First-principles data

r2SCAN+rVV10, against HSE06's band edges predicts that an interstitial H atom in rhodium triiodide (space group C2/m) has an ionisation energy of the defect's deepest level with respect to the closer band edge of 0.90 eV, a depth of the donor charge transition level from the CBM of 1.00 eV, an acceptor level above the VBM of 1.01 eV and a H⁺ interstitial formation energy at the valence band edge of 0.91 eV.
r2SCAN, against HSE06's band edges predicts that an interstitial Ga atom in Bi1 O3 Y1 (space group R3c) has an ionisation energy of the defect's deepest level with respect to the closer band edge of 1.89 eV.
a hydrogen-like model (on r2SCAN+rVV10's band mass) gives an interstitial H atom in ordered CdTe0.2Se0.8 (space group P3m1) (remark: a hydrogen-like estimate) an ionisation energy of the defect's deepest level with respect to the closer band edge of 0.02 eV and a depth of the donor charge transition level from the CBM of 0.02 eV.
r2SCAN+rVV10, against HSE06's band edges predicts that a Ge-for-As substitution in hatchite (TlAgPbAs2S5) has an ionisation energy of the defect's deepest level with respect to the closer band edge of 0.91 eV, a depth of the donor charge transition level from the CBM of 1.21 eV and a dopant acceptor level above the VBM of 0.91 eV.
a hydrogen-like model (on r2SCAN's band mass) gives a Si-for-P substitution in Cu3 O1 P1 Se3 (space group Cm) (remark: a hydrogen-like estimate) an ionisation energy of the defect's deepest level with respect to the closer band edge of 0.06 eV and a dopant acceptor level above the VBM of 0.06 eV.
r2SCAN+rVV10, against HSE06's band edges gives N on O's site in Sr5Sb2O2 (space group Ima2) an ionisation energy of the defect's deepest level with respect to the closer band edge of 0.48 eV, an acceptor level above the VBM of 0.48 eV, a classical carrier capture barrier ΔE_b of 0.72 eV and an acceptor-related emission peak energy of 1.09 eV.